HSE06 run on CaZnPH in R-3m finished: calculated bandgap energy = 1.5 eV
r²SCAN run on ZnGeC in P1 finished: volume per atom = 16 Å³ per atom
r²SCAN run on Na2SeO4 in Fddd, temp. 300 K finished: cubic-to-harmonic force ratio in percent at classical thermal displacements = 17, 100 × κ_C/(κ_P + κ_C) = 22
r²SCAN+rVV10 run on amorphous BSiOxNy (B:Si = 56:44, O:N = 94:6) (remark: a learned potential made the glass) finished: phonon heat capacity C_v(100 K) in the harmonic approximation = 0.293 kJ/(kg K), phonon heat capacity C_v(150 K) in the harmonic approximation = 0.444 kJ/(kg K), phonon heat capacity C_v(200 K) in the harmonic approximation = 0.579 kJ/(kg K), phonon heat capacity C_v(250 K) in the harmonic approximation = 0.697 kJ/(kg K), phonon heat capacity C_v(300 K) in the harmonic approximation = 0.801 kJ/(kg K), phonon heat capacity C_v(400 K) in the harmonic approximation = 0.968 kJ/(kg K)
r²SCAN run on MgCd2F6 in P42/mnm finished: E_hull = 42 meV/atom, crystal binding energy relative to isolated atoms = 3.91 eV per atom, mass per unit volume = 4.90 g cm⁻³
r²SCAN run on KBeAmF6 in P21/m finished: E_hull = 10 meV/atom, crystal binding energy relative to isolated atoms = 5.02 eV per atom, mass per unit volume = 5.30 g cm⁻³, SOC-corrected formation energy = -3.675 eV per atom
HSE06 run on MgCdIn4O8 in C2/m, Ti incorporated on the In sublattice (6-fold site), 1 of 8 replaced (remark: doubtful: it includes the strain energy of another functional's geometry) finished: substitution energy E_sub = -3.4 eV
HSE06 + SOC run on interface of AlSb with Al0.25Ga0.75As0.0625Sb0.9375, (001) orientation, at the in-plane lattice constant of GaSb finished: E_c(second layer) - E_c(first layer) = -0.321 eV, E_v(first layer) - E_v(second layer) = -0.309 eV, calculated band gap of the first layer = 1.456 eV, calculated band gap of the second layer = 0.827 eV
r²SCAN run on Ga3Al3N4P2 in P3m1, -4.5% uniaxial strain along [11-20], other dimensions held finished: near-Fermi-level density of states (DOS, window half-width ≈ 0.4 eV) = 0.072 states/eV per atom, strain energy per atom = 23.43 meV/atom, uniaxial normal stress (compression negative) = -12.40 GPa
r²SCAN run on Eu2CmTaO6 in P21/c finished: modulus of the tantalum nuclear quadrupole coupling e²Qq/h = 402 MHz, frequency of the uppermost Ta NQR line = 78.8 MHz
r²SCAN+rVV10 shifted to the HSE06 gap run on CsTlPdBr4 in Pmmm finished: refractive index along the a axis at 589 nm = 1.84, refractive index at 589 nm for light polarized along b = 2.13, refractive index n_c at 589 nm = 2.07
r²SCAN run on Nd2CuScS5 in Cmc21 (remark: 4f levels left out) finished: E_hull = 4 meV/atom, mass per unit volume = 5.03 g cm⁻³
r²SCAN run on D019 Ti3Ga in P63/mmc finished: ρ (I ∥ a) at 300 K = 84 μΩ·cm, electrical resistivity along the c axis at 300 K = 29 μΩ·cm
r²SCAN+rVV10 with HSE06 band edges run on BeSiN2(010) (Pna21)/Na2Te(110) (Fm-3m) junction finished: E_v(film) - E_v(substrate) = -1.55 eV, E_c(film) - E_c(substrate) = 2.23 eV
HSE06 run on SrHoSi4N7 in P63mc (remark: 4f levels left out) finished: calculated minimum direct band gap = 4.36 eV
r²SCAN run on Ca2MnIr4Si3 in P-4m2 finished: bulk modulus B = 159 GPa
HSE06 run on NiV2(NH3)2O6 in Pnma finished: calculated minimum direct band gap = 3.04 eV
r²SCAN run on RbAg15Ga16Se24S8 in P1, (1-10) surface plane finished: surface formation energy = 0.4 J/m^2
r²SCAN run on KTe3O6F in R-3, (10-11) surface, ending in O over Te2O2F finished: change in distance of the outermost O atoms from the slab midplane on relaxation = -0.15 angstrom
a dielectric-dependent hybrid + SOC run on interface of CaSnO3 with SrHf0.5Ti0.5O3, (001) orientation, at the in-plane lattice constant of SrHf0.5Ti0.5O3 finished: E_v(first layer) - E_v(second layer) = -0.526 eV, calculated band gap of the first layer = 4.792 eV, calculated band gap of the second layer = 4.728 eV
r²SCAN run on Co5Ga6 in Immm finished: DOS at E_F = 0.40 per eV per atom
HSE06+BSE run on AlB4N5 in I-4m2 finished: E_b^exc of the direct-exciton ground state = 0.381 eV, refractive index at 589 nm including excitonic effects = 2.147
r²SCAN+rVV10 run on Rb2Li2NpSe4 in C2/m, 237Np Mössbauer spectrum finished: Np Mössbauer isomer shift with respect to NpAl2 = 0.00 mm/s
r²SCAN run on BaLaZnRuO6 in I-4 finished: Neel temperature = 16 K, mean-field estimate of the ordering temperature = 44 K, Weiss constant θ = -122 K, bandwidth of the spin-wave dispersion = 14 meV, speed of the fastest magnons = 8.6 km/s
PBEsol+SOC run on Y2Co5P2 in P4/mmm finished: total magnetic moment per atom = 0.1 μ_B/atom
r²SCAN run on Mg3Pd2In9 in Immm finished: reflectivity at 450 nm = 74 %, reflectivity at 550 nm = 73 %, reflectivity at 633 nm = 72 %, reflectivity at 650 nm = 73 %
r²SCAN+rVV10 run on C20H14ClN in P-1 finished: shear modulus of elasticity = 3.8 GPa, Young's modulus (Y) = 10.2 GPa, Poisson's ratio σ = 0.33, mass per unit volume = 1.40 g cm⁻³, bulk modulus (K) = 9.7 GPa, universal anisotropic index = 5.9
r²SCAN+rVV10 with HSE06 band edges run on TiSb2(112) (I4/mcm) on CaZn2P2(0001) (P-3m1) (remark: this method failed a lab check: a barrier's change between two metals on one substrate) finished: n-type SBH = 0.87 eV, p-type SBH = 0.62 eV
HSE06 run on C10H10ClNO3 in P21 finished: calculated minimum direct band gap = 4.56 eV, calculated electronic band gap E_g with SOC included = 4.54 eV
r²SCAN+rVV10 run on K2CdGeTe4 in I-42m finished: electric field gradient (EFG) V_zz at potassium nuclei = 1.54 ×10²¹ V/m², η of the EFG at K = 0.60, modulus of the potassium nuclear quadrupole coupling e²Qq/h = 2.24 MHz, frequency of the uppermost K NQR line = 1.19 MHz, electric field gradient (EFG) V_zz at cadmium nuclei = -3.60 ×10²¹ V/m², η of the EFG at Cd = 0.00
r²SCAN run on HgCd2 in I4/mmm finished: elongation of the equilibrium morphology = 1.6, particle flatness (Wulff model) = 1, fraction of the Wulff shape covered by the predominant {hkl} family = 66 %, mean specific surface energy of the Wulff polyhedron = 0.41 J/m^2, ΔE_f (5 nm particle) = 0.078 eV per atom, ECS sphericity = 0.86
r²SCAN run on Ir2CuZn8 in Immm finished: mean Bader charge on iridium atoms = -1.14 e, mean Bader charge on copper atoms = -0.14 e, mean Bader charge on zinc atoms = 0.30 e